Simulation summary

At the PET-OMAD-S (machine-learned potential) level, Nb5Ru6Pt (Immm) shows a unit cell volume (24 atoms) of 366.3 Å³ and a volume per atom of 15.26 Å³.
At the DFT (PBEsol) level, In7Te10 (R32) shows a unit cell volume (hexagonal axes) of 3609 Å³, a number of atoms in the cell of 102 and a volume per atom of 35.39 Å³.
At the DFT (PBEsol) level, ZrZnSb2 (Amm2) shows a unit cell volume (8 atoms) of 173.2 Å³.
According to PET-OMat-S (machine-learned potential), Sc5AgSe8 (F-43m) has a conventional cell volume (56 atoms) of 1441 Å³.
At the DFT (r2SCAN) level, Ga2AlP3 (Pmm2) shows a unit cell volume of 244.4 Å³ and a number of atoms in the cell of 12.
At the DFT (r2SCAN) level, Y4PdAg3 (Pmm2) shows a cell volume V (Z = 1) of 192.4 Å³ and a volume per atom of 24.05 Å³.
At the r2SCAN+D3(BJ) level, Na2LiWO3F3 (R3) shows a unit cell volume (hexagonal axes) of 362.8 Å³ and a number of atoms in the cell of 30.
According to DFT (r2SCAN), ZnGa2HfN4 (Pmn21) has a conventional cell volume (Z = 2) of 197.9 Å³.
At the DFT (r2SCAN) level, HfMn6Si6 (P6/mmm) shows a cell volume (Z = 1) of 167.3 Å³.
At the DFT (r2SCAN) level, monoclinic gadolinia shows a volume of the unit cell (30 atoms) of 433.8 Å³ and a volume per atom of 14.46 Å³.
According to r2SCAN+U, Co2F7 (P-1) has a conventional cell volume of 222.1 Å³ and a number of formula units Z of 2.
According to DFT (r2SCAN), CoSi4 (I4/mmm) has a conventional cell volume of 139.4 Å³, a number of atoms in the cell of 10 and a volume per atom of 13.94 Å³.
At the DFT (r2SCAN) level, Zr4IrPd (P4/mcc) shows a unit cell volume (12 atoms) of 242.6 Å³.
According to PET-OMat-S (machine-learned potential), manganese diantimonide (I4/mcm) has a unit cell volume of 247.8 Å³ and a number of atoms in the cell of 12.
According to r2SCAN+rVV10, ScHfFeGe2 (C2/m) has a unit cell volume of 327.5 Å³ and a number of formula units Z of 4.
At the r2SCAN+rVV10 level, TeSe2 (P-3m1) shows a cell volume V (3 atoms) of 82.29 Å³.